DFT results

Compound; Space group; System; Theory; Remark; Result; experiment
BaAgCuS2; Cmme; -; DFT-r2SCAN; -; "hole effective mass along the b axis 0.58 mₑ; mh* (∥ a) 0.63 mₑ; hole effective mass along the c axis 1.6 mₑ"; -
bcc Fe; Im-3m; -; AM05; -; compression modulus 225 GPa; bulk modulus 170 GPa (isothermal)
CoWTe4; P6_3/mmc, no. 194; spin-orbit: if heavy; Eliashberg theory (on r2SCAN's linear response, with PBEsol's spin-orbit correction); -; "superconducting Tc within the isotropic approximation to Eliashberg theory 4.7 K; anisotropic Migdal–Eliashberg critical temperature Tc (r²SCAN, SOC-corrected where applicable) 4.7 K; electron-phonon coupling parameter λel-ph 0.96; r2SCAN logarithmically averaged phonon energy ħω_log, with the spin-orbit coupling correction if any 7.7 meV; electronic heat capacity coefficient calculated with r2SCAN, after any correction for spin-orbit interaction 8.94 mJ/(mol K²); clean-limit λL (r2SCAN, SOC-corrected where applicable) 133 nm"; -
Ta3S2; Aem2, no. 39; -; DFT-r2SCAN; -; "solar absorptance at zero transmittance 51 %; visible light transmission (VLT) through a 10 nm film 22 %; width of the hyperbolic region 0.00 eV; average interband contribution to Im(ε) in the 800–2500 nm range 15"; -
Pd(111)/BaO-terminated BaZrO3(001) stack; -; -; r2SCAN+rVV10; this method failed a lab check: a work of adhesion's change between two substrates; "ideal work of separation 1.02 J m⁻²; adhesion energy Wad (capped at twice the metal's surface energy) 1.02 J m⁻²; Young–Dupré contact angle 117 deg"; -
Zr2Ni2Sb; P4/mbm, no. 127; -; AM05; doubtful: it includes the strain energy of another functional's geometry; enthalpy of formation -0.58 eV/atom; -
K4SrSi3O9; Ama2, no. 40; -; DFT-r2SCAN; -; "ΔE_hull 0.0 meV per atom; cohesive energy of the solid 5.40 eV/atom; density 3.01 g/cc"; -
YAuTe2; Ima2, no. 46; -; r2SCAN+rVV10 and r2SCAN; signs depend on the cell's orientation; "piezoelectric tensor component e15 -0.04 C/m²; piezoelectric tensor component e24 -0.01 C/m²; piezoelectric tensor component e31 -0.49 C/m²; piezoelectric tensor component e32 -0.07 C/m²; piezoelectric tensor component e33 -0.12 C/m²"; -
LiNiGa2; P4/mmm, no. 123; -; r2SCAN+rVV10; -; "density 6.70 g/cc; energy above the lowest-energy combination of other phases 75 meV per atom; cohesive energy of the solid 3.47 eV/atom; total density of states (TDOS) at EF 0.24 per eV per atom"; -
TaIr5Al4; P4/mmm; -; DFT-r2SCAN; -; EFG asymmetry parameter η at the Ta site 0.00; -
NaGeH; P2_1/m, no. 11; -; r2SCAN + SOC; -; "valence-band spin splitting 0.00 meV; α (VB spin splitting) 0.00 eV Å; spin splitting of the conduction band 0.00 meV; conduction band spin splitting parameter αc 0.00 eV Å"; -
HfSi6C2Ge5; R3m; -; DFT-PBEsol; -; compression modulus 96 GPa; -
YAg2; I4/mmm; -; DFT-r2SCAN; -; "Y 4d PDOS per atom integrated over occupied states 2.3; occupied Y 4d band center relative to the Fermi level -2.20 eV; Ag 4d PDOS per atom integrated over occupied states 9.8; occupied Ag 4d band center relative to the Fermi level -5.19 eV"; -
BiTiSbO6; P312, no. 149; -; DFT-r2SCAN; -; "modulus of rigidity (G) 66.5 GPa; elastic modulus 174 GPa; transverse contraction ratio 0.31; density 6.70 g/cc; bulk modulus 143 GPa; universal elastic anisotropy index 0.74"; -
RaNpO3; Imma; -; DFT-r2SCAN; -; "hole effective mass along the b axis 11 mₑ; hole effective mass along the c axis 11 mₑ; mh* (∥ a) 12 mₑ"; -
CaTiB2O6; R-3, no. 148; temperature: 300; Boltzmann equation in PET-MAD, on a structure that the potential relaxed and DFT didn't; -; "directionally averaged lattice contribution to the thermal conductivity at 300 K (MLFF + BTE) 8.59 W m-1 K-1; lattice thermal conductivity along the most conductive direction at 300 K from the Boltzmann transport equation with a machine-learned potential 9.71 W m-1 K-1; lattice thermal conductivity along the least conductive direction at 300 K (BTE, machine-learned potential) 6.36 W m-1 K-1; anisotropy factor κ_lat(max)/κ_lat(min) at T = 300 K from the BTE with MLIP force constants 1.53; orientation-averaged phonon thermal conductivity at 300 K excluding phonon-isotope scattering (BTE with MLIP force constants) 8.72 W m-1 K-1; mean ratio of phonon linewidth to phonon frequency at 300 K from the Boltzmann equation with MLIP force constants 1.54 %"; -